Simulation summary

Crystal	Space group	Theory	Remark	Net magnetic moment [μB/formula unit]
lithium vanadium fluoride (LiV₂F₆)	R3, rhombohedral	DFT-r2SCAN	the magnetic order is undecided	5.00
barium monoferrite (Fe₂BaS₄)	I4/m, tetragonal	DFT-PBE	-	0.00
intermetallic LaIn₃	Pm3̄m, cubic	r2SCAN+rVV10	-	0.00
zirconium titanium sulfide (ZrTiS₆)	Pm, monoclinic	r2SCAN+rVV10	-	0.00